Simulation summary

Sr2LaTaO6 (space group R-3), on the lattice of Ba2LaTaO6 | DFT-HSE06 | bulk modulus B 100 GPa
Y2SnSe4 (space group Cmcm, No. 63) | r2SCAN+rVV10 | average net Bader charge per Y atom 1.96 e | average net Bader charge per Sn atom 1.04 e | average net Bader charge per Se atom -1.24 e